1. ThCaK2Se4 (space group P2/m): r²SCAN+rVV10 vibrational entropy at 50 K 40.8 J/(mol K), vibrational entropy at 100 K 121.6 J/(mol K), vibrational entropy at 200 K 240.0 J/(mol K), vibrational entropy at 298 K 315.2 J/(mol K), vibrational entropy at 600 K 452.8 J/(mol K), vibrational entropy at 1000 K 553.6 J/(mol K)
2. BaMo2P4O14 (space group C2/c): r²SCAN+U vibrational entropy at 50 K 32 J/(mol K), vibrational entropy at 100 K 101 J/(mol K), vibrational entropy at 200 K 242 J/(mol K), vibrational entropy at 298 K 363 J/(mol K), vibrational entropy at 600 K 643 J/(mol K), vibrational entropy at 1000 K 884 J/(mol K)
3. double perovskite Ba2NaIO6: r2SCAN vibrational entropy at 50 K 23 J/(mol K), vibrational entropy at 100 K 75 J/(mol K), vibrational entropy at 200 K 167 J/(mol K), vibrational entropy at 298 K 240 J/(mol K), vibrational entropy at 600 K 392 J/(mol K), vibrational entropy at 1000 K 514 J/(mol K)
4. CdRb4Br6 (space group R-3c): r²SCAN+rVV10 vibrational entropy at 50 K 122 J/(mol K), vibrational entropy at 100 K 271 J/(mol K), vibrational entropy at 200 K 448 J/(mol K), vibrational entropy at 298 K 554 J/(mol K), vibrational entropy at 600 K 745 J/(mol K), vibrational entropy at 1000 K 884 J/(mol K)
5. Eu3As2S8 (space group R-3c): r²SCAN+rVV10 vibrational entropy at 50 K 70 J/(mol K), vibrational entropy at 100 K 176 J/(mol K), vibrational entropy at 200 K 339 J/(mol K), vibrational entropy at 298 K 454 J/(mol K), vibrational entropy at 600 K 670 J/(mol K), vibrational entropy at 1000 K 833 J/(mol K)
6. K2Pb(OH)6 (potassium hexahydroxoplumbate(IV)) (space group R-3): r2SCAN vibrational entropy at 50 K 28 J/(mol K), vibrational entropy at 100 K 86 J/(mol K), vibrational entropy at 200 K 190 J/(mol K), vibrational entropy at 298 K 272 J/(mol K), vibrational entropy at 600 K 453 J/(mol K), vibrational entropy at 1000 K 608 J/(mol K)
7. ZnTiTeO6 (space group P-31c): r2SCAN vibrational entropy at 50 K 10.8 J/(mol K), vibrational entropy at 100 K 39.6 J/(mol K), vibrational entropy at 200 K 103.5 J/(mol K), vibrational entropy at 298 K 162.0 J/(mol K), vibrational entropy at 600 K 293.4 J/(mol K), vibrational entropy at 1000 K 401.4 J/(mol K)
8. FeIn2AlO6 (space group R3): r²SCAN+U vibrational entropy at 50 K 8 J/(mol K), vibrational entropy at 100 K 36 J/(mol K), vibrational entropy at 200 K 107 J/(mol K), vibrational entropy at 298 K 174 J/(mol K), vibrational entropy at 600 K 323 J/(mol K), vibrational entropy at 1000 K 444 J/(mol K)
9. Mn2BaO3 (space group Immm): r²SCAN+U vibrational entropy at 50 K 12.6 J/(mol K), vibrational entropy at 100 K 44.4 J/(mol K), vibrational entropy at 200 K 107.4 J/(mol K), vibrational entropy at 298 K 156.0 J/(mol K), vibrational entropy at 600 K 252.6 J/(mol K), vibrational entropy at 1000 K 327.6 J/(mol K)
10. Ru7Sr2O18 (space group P-1): r2SCAN vibrational entropy at 50 K 32 J/(mol K), vibrational entropy at 100 K 119 J/(mol K), vibrational entropy at 200 K 316 J/(mol K), vibrational entropy at 298 K 497 J/(mol K), vibrational entropy at 600 K 899 J/(mol K), vibrational entropy at 1000 K 1226 J/(mol K)
11. Hf(HPO4)2·H2O (space group P21/c): r²SCAN+rVV10 vibrational entropy at 50 K 21 J/(mol K), vibrational entropy at 100 K 66 J/(mol K), vibrational entropy at 200 K 158 J/(mol K), vibrational entropy at 298 K 238 J/(mol K), vibrational entropy at 600 K 427 J/(mol K), vibrational entropy at 1000 K 595 J/(mol K)
12. CsNa2Cl3·2H2O (space group C2/c): r2SCAN vibrational entropy at 50 K 46 J/(mol K), vibrational entropy at 100 K 122 J/(mol K), vibrational entropy at 200 K 240 J/(mol K), vibrational entropy at 298 K 323 J/(mol K), vibrational entropy at 600 K 485 J/(mol K), vibrational entropy at 1000 K 614 J/(mol K)
13. AlBS3 (space group Cmc21): r²SCAN+rVV10 vibrational entropy at 50 K 3.5 J/(mol K), vibrational entropy at 100 K 17.5 J/(mol K), vibrational entropy at 200 K 56.5 J/(mol K), vibrational entropy at 298 K 91.5 J/(mol K), vibrational entropy at 600 K 167.0 J/(mol K), vibrational entropy at 1000 K 228.0 J/(mol K)
14. CrF2 (space group P21/c): r²SCAN+U vibrational entropy at 50 K 6.3 J/(mol K), vibrational entropy at 100 K 21.9 J/(mol K), vibrational entropy at 200 K 52.2 J/(mol K), vibrational entropy at 298 K 75.6 J/(mol K), vibrational entropy at 600 K 123.6 J/(mol K), vibrational entropy at 1000 K 160.8 J/(mol K); vs lab value: standard entropy 84 J/(mol K) (monoclinic)
15. alpha-zinc pyrovanadate (Zn2V2O7): r2SCAN vibrational entropy at 50 K 20 J/(mol K), vibrational entropy at 100 K 65 J/(mol K), vibrational entropy at 200 K 155 J/(mol K), vibrational entropy at 298 K 229 J/(mol K), vibrational entropy at 600 K 389 J/(mol K), vibrational entropy at 1000 K 521 J/(mol K)
16. Ti4AlN3 MAX phase: r2SCAN vibrational entropy at 50 K 1.6 J/(mol K), vibrational entropy at 100 K 17.6 J/(mol K), vibrational entropy at 200 K 71.2 J/(mol K), vibrational entropy at 298 K 123.2 J/(mol K), vibrational entropy at 600 K 241.6 J/(mol K), vibrational entropy at 1000 K 338.4 J/(mol K)
17. half-Heusler PdScSb (space group F-43m): r2SCAN vibrational entropy at 50 K 9.3 J/(mol K), vibrational entropy at 100 K 33.9 J/(mol K), vibrational entropy at 200 K 74.7 J/(mol K), vibrational entropy at 298 K 102.3 J/(mol K), vibrational entropy at 600 K 153.3 J/(mol K), vibrational entropy at 1000 K 191.1 J/(mol K)
18. MnFeSi (space group P-62m): r2SCAN vibrational entropy at 50 K 3.3 J/(mol K), vibrational entropy at 100 K 16.8 J/(mol K), vibrational entropy at 200 K 48.0 J/(mol K), vibrational entropy at 298 K 72.6 J/(mol K), vibrational entropy at 600 K 121.2 J/(mol K), vibrational entropy at 1000 K 158.7 J/(mol K)
19. LiNbO2 (lithium niobite) (space group R3m): r2SCAN vibrational entropy at 50 K 1.2 J/(mol K), vibrational entropy at 100 K 8.0 J/(mol K), vibrational entropy at 200 K 32.8 J/(mol K), vibrational entropy at 298 K 58.8 J/(mol K), vibrational entropy at 600 K 118.0 J/(mol K), vibrational entropy at 1000 K 166.4 J/(mol K)
20. Pb3Zr5O (space group P63/mcm): r2SCAN vibrational entropy at 50 K 40.5 J/(mol K), vibrational entropy at 100 K 122.4 J/(mol K), vibrational entropy at 200 K 248.4 J/(mol K), vibrational entropy at 298 K 332.1 J/(mol K), vibrational entropy at 600 K 485.1 J/(mol K), vibrational entropy at 1000 K 598.5 J/(mol K)
21. Ca2MgRuO6 (space group P21/c): r2SCAN vibrational entropy at 50 K 7 J/(mol K), vibrational entropy at 100 K 38 J/(mol K), vibrational entropy at 200 K 116 J/(mol K), vibrational entropy at 298 K 186 J/(mol K), vibrational entropy at 600 K 338 J/(mol K), vibrational entropy at 1000 K 460 J/(mol K)
22. α-stannous fluoride (SnF2): r2SCAN vibrational entropy at 50 K 16.5 J/(mol K), vibrational entropy at 100 K 40.5 J/(mol K), vibrational entropy at 200 K 78.0 J/(mol K), vibrational entropy at 298 K 104.4 J/(mol K), vibrational entropy at 600 K 154.2 J/(mol K), vibrational entropy at 1000 K 191.7 J/(mol K); vs lab value: standard entropy 96.2 J/(mol K) (298.15 K)
23. ZrV3O9 (space group Cc): r²SCAN+U vibrational entropy at 50 K 31 J/(mol K), vibrational entropy at 100 K 84 J/(mol K), vibrational entropy at 200 K 191 J/(mol K), vibrational entropy at 298 K 278 J/(mol K), vibrational entropy at 600 K 467 J/(mol K), vibrational entropy at 1000 K 623 J/(mol K)
24. α-hafnium oxide phosphate (Hf2O(PO4)2): r2SCAN vibrational entropy at 50 K 14 J/(mol K), vibrational entropy at 100 K 56 J/(mol K), vibrational entropy at 200 K 144 J/(mol K), vibrational entropy at 298 K 220 J/(mol K), vibrational entropy at 600 K 395 J/(mol K), vibrational entropy at 1000 K 546 J/(mol K)
25. melilite-type MnSr2Ge2O7: r²SCAN+U vibrational entropy at 50 K 31 J/(mol K), vibrational entropy at 100 K 92 J/(mol K), vibrational entropy at 200 K 202 J/(mol K), vibrational entropy at 298 K 287 J/(mol K), vibrational entropy at 600 K 467 J/(mol K), vibrational entropy at 1000 K 613 J/(mol K)
26. RuAlBa2O6 (space group R-3m): r2SCAN vibrational entropy at 50 K 15 J/(mol K), vibrational entropy at 100 K 55 J/(mol K), vibrational entropy at 200 K 138 J/(mol K), vibrational entropy at 298 K 209 J/(mol K), vibrational entropy at 600 K 361 J/(mol K), vibrational entropy at 1000 K 483 J/(mol K)
27. Li8SnO6 (octalithium stannate) (space group R-3): r2SCAN vibrational entropy at 50 K 4 J/(mol K), vibrational entropy at 100 K 32 J/(mol K), vibrational entropy at 200 K 120 J/(mol K), vibrational entropy at 298 K 213 J/(mol K), vibrational entropy at 600 K 430 J/(mol K), vibrational entropy at 1000 K 610 J/(mol K)
28. Hf(SO4)2 (space group Pnma): r2SCAN vibrational entropy at 50 K 14 J/(mol K), vibrational entropy at 100 K 50 J/(mol K), vibrational entropy at 200 K 120 J/(mol K), vibrational entropy at 298 K 182 J/(mol K), vibrational entropy at 600 K 323 J/(mol K), vibrational entropy at 1000 K 449 J/(mol K)
29. Al2Ba3P4 (space group Pnma): r²SCAN+rVV10 vibrational entropy at 50 K 38.7 J/(mol K), vibrational entropy at 100 K 105.3 J/(mol K), vibrational entropy at 200 K 216.0 J/(mol K), vibrational entropy at 298 K 293.4 J/(mol K), vibrational entropy at 600 K 442.8 J/(mol K), vibrational entropy at 1000 K 556.2 J/(mol K)
30. C16H6O10Ti2 (space group I4122): r²SCAN+rVV10 vibrational entropy at 50 K 37 J/(mol K), vibrational entropy at 100 K 102 J/(mol K), vibrational entropy at 200 K 245 J/(mol K), vibrational entropy at 298 K 374 J/(mol K), vibrational entropy at 600 K 717 J/(mol K), vibrational entropy at 1000 K 1054 J/(mol K)
31. PdSmKO3 (space group C2/m): r2SCAN vibrational entropy at 50 K 12.6 J/(mol K), vibrational entropy at 100 K 45.0 J/(mol K), vibrational entropy at 200 K 106.8 J/(mol K), vibrational entropy at 298 K 154.2 J/(mol K), vibrational entropy at 600 K 249.0 J/(mol K), vibrational entropy at 1000 K 323.4 J/(mol K)
32. double perovskite PtMgLa2O6: r2SCAN vibrational entropy at 50 K 15 J/(mol K), vibrational entropy at 100 K 56 J/(mol K), vibrational entropy at 200 K 141 J/(mol K), vibrational entropy at 298 K 213 J/(mol K), vibrational entropy at 600 K 366 J/(mol K), vibrational entropy at 1000 K 488 J/(mol K)